According to DFT (r2SCAN), BaTa4O6 (space group P4/mmm) has a unit cell volume of 143.1 Å³ and a number of atoms in the cell of 11.
According to DFT-PBE, Mn4O3(OH)3Br2 (space group R3m) has a unit-cell volume (hexagonal axes, 45 atoms) of 588.6 Å³.
At the DFT (r2SCAN) level, CaVO3(OH) (space group Cm) shows a volume of the conventional unit cell of 157.8 Å³ and a number of formula units Z of 2.
At the DFT-PBEsol level, Au2In2SnSb (space group R3m) shows a volume of the unit cell (hexagonal axes, 18 atoms) of 437.4 Å³.
At the DFT (LDA) level, TiNi3Li2 (space group P4/mmm) shows a unit-cell volume (Z = 1) of 66.38 Å³ and a volume per atom of 11.06 Å³.
According to DFT (r2SCAN), CsLaIr4Ge4 (space group P4/nmm) has a cell volume of 440.6 Å³, a number of formula units Z of 2 and a volume per atom of 22.03 Å³.
At the rev-vdW-DF2 level, Ge2ZrSnS2Se6 (space group P1) shows a unit-cell volume of 292.3 Å³ and a number of atoms in the cell of 12.
According to DFT (r2SCAN), Mo3GaC2 (space group P6_3/mmc) has a volume of the unit cell (Z = 4) of 290.9 Å³.
According to DFT-PBE, Al2PAs (space group P3m1) has a volume of the unit cell (4 atoms) of 88.56 Å³ and a volume per atom of 22.14 Å³.
At the HSE06+D3(BJ) level, AlSe (space group R3m) shows a volume of the unit cell (hexagonal axes) of 284.1 Å³ and a number of atoms in the cell of 12.
At the DFT-PBEsol level, BaPtN (space group P4_2/mmc) shows a volume of the unit cell (Z = 2) of 121.9 Å³ and a volume per atom of 20.31 Å³.
According to TM, HfScPdAu3 (space group Imm2) has a cell volume V (24 atoms) of 421.9 Å³.